Computed values

CaBi2ZrO6 (No. 146) by DFT (r2SCAN) => Kurtz–Perry effective second-harmonic generation coefficient dKP 7.99 pm/V, largest second-harmonic generation d coefficient for all-parallel polarisations 10.6 pm/V, Miller δ 0.119 pm/V
Ca2ZnAsP (No. 36) by DFT (r2SCAN) => Kurtz–Perry effective second-harmonic generation coefficient dKP 10.2 pm/V, largest second-harmonic generation d coefficient for all-parallel polarisations 20.4 pm/V, Miller δ 0.022 pm/V